Computed values

According to HSE06, Pd3O8 (space group R-3) has a unit cell volume (hexagonal axes) of 356.2 Å³ and a number of formula units Z of 3.
At the EAM (force field) level, NiCu3 (space group I4/mmm) shows a unit cell volume (Z = 2) of 92.87 Å³.
According to r2SCAN, Ni6Ag2SnPb11 (space group Pm) has a unit cell volume of 447.1 Å³, a number of atoms in the cell of 20 and a volume per atom of 22.36 Å³.
According to r2SCAN, PdIn2 (space group Fm-3m) has a conventional cell volume of 261.4 Å³ and a number of atoms in the cell of 12.
According to MACE-MPA-0+D3(BJ) (machine-learned potential), SnO2 (space group C2/c) has a cell volume V (Z = 16) of 725.7 Å³ and a volume per atom of 15.12 Å³.
According to r2SCANh, rhombohedral PbTa4O11 (space group #155) has a unit cell volume (hexagonal axes) of 1239 Å³ and a number of atoms in the cell of 96.
At the RPBE level, MnP-type nickel monosilicide (space group #62) shows a unit cell volume of 99.84 Å³ and a number of atoms in the cell of 8.
At the MACE-MPA-0 (machine-learned potential) level, tetragonal Ba2HfTaO6 (space group #123) shows a volume of the unit cell of 145.3 Å³ and a number of atoms in the cell of 10.
At the rigid-ion Morse (force field) level, anhydrous phase B (Mg14Si5O24) shows a volume of the unit cell of 863.6 Å³ and a number of formula units Z of 2.
At the r2SCAN+rVV10 level, triclinic TaNbTe4 (space group #1) shows a unit cell volume of 479.5 Å³ and a number of formula units Z of 3.
According to BEEF-vdW, trigonal SrCaCd2Sn2 (space group #156) has a unit cell volume of 175.9 Å³ and a number of formula units Z of 1.
At the HSE06 level, trigonal Nd2NiHfAs2F4 (space group #156) shows a volume of the unit cell of 159.9 Å³ and a number of atoms in the cell of 10.